Computed values

α-BiTaO₄ by DFT-HSE06 -> magnetic moment 0.00 μB per formula unit
RbCu2Br3 in Cmcm by r²SCAN+rVV10 -> magnetic moment 0.00 μB per formula unit
Sr₂₄Nb₁₅TeO₆₄ in R3m, #160 by DFT-r2SCAN (remark: the magnetic order is undecided) -> magnetic moment 1.00 μB per formula unit
Sc₄FeRh in C2/c, #15 by DFT-r2SCAN -> magnetic moment 0.00 μB per formula unit
Gd₁₃Sc₃O₂₄ in R3̄, #148 by DFT-r2SCAN (remark: the magnetic order is undecided) -> magnetic moment 7.00 μB per formula unit
CsY3Ru8Ge4Si2As2 in P4/mmm by DFT-r2SCAN -> magnetic moment 0.00 μB per formula unit
NaTl₂NbO₄ in Pmn2₁, #31 by DFT-HSE06 -> magnetic moment 0.00 μB per formula unit
Ge₂NiF₆ in P3̄, #147 by DFT (LDA) (remark: another spin order may be lower) -> magnetic moment 2.00 μB per formula unit
Cs₆Tl₂YTe₄F₂₃ in P1̄, #2 by r²SCAN+rVV10 -> magnetic moment 0.00 μB per formula unit
AcAgO₂ in R3̄m, #166 by DFT-r2SCAN -> magnetic moment 0.00 μB per formula unit
cubic RbTaO₃ by DFT-HSE06 -> magnetic moment 0.00 μB per formula unit
Al₂HfSe₅ in P6₃mc, #186 by r²SCAN+rVV10 -> magnetic moment 0.00 μB per formula unit
SiSe in Cmc2₁, #36 by r²SCAN+rVV10 -> magnetic moment 0.00 μB per formula unit
MnGe₂SeTe₂ in Immm, #71 by DFT-PBEsol (remark: not the ground state) -> magnetic moment 4.98 μB per formula unit
SrCoCu₄ in P6̄m2, #187 by DFT-r2SCAN (remark: another spin order may be lower) -> magnetic moment 1.45 μB per formula unit
Sr2Ti3O8 in Cmmm by r²SCANh -> magnetic moment 0.00 μB per formula unit
Na₂Li₆CeO₆ in R3̄, #148 by DFT-r2SCAN -> magnetic moment 0.00 μB per formula unit
Rb2S5 in P212121 by r²SCAN+rVV10 -> magnetic moment 0.00 μB per formula unit
MnPd₃Au₄ in Immm, #71 by DFT-r2SCAN (remark: another spin order may be lower) -> magnetic moment 4.78 μB per formula unit
K₂NiCl₄ in I4/mmm, #139 by DFT-r2SCAN (remark: other calculations of this phase find no net moment) -> magnetic moment 2.00 μB per formula unit
FeCo₂ in P3̄m1, #164 by DFT-PBE -> magnetic moment 5.73 μB per formula unit
CuAl2-type FeSn₂ by WC (remark: other calculations of this phase find no net moment) -> magnetic moment 1.37 μB per formula unit
Ta₄SnC₂ in Cmcm, #63 by DFT-r2SCAN -> magnetic moment 0.00 μB per formula unit
U₂PN₂ in I4/mmm, #139 by DFT-HSE06 (remark: another spin order may be lower) -> magnetic moment 2.97 μB per formula unit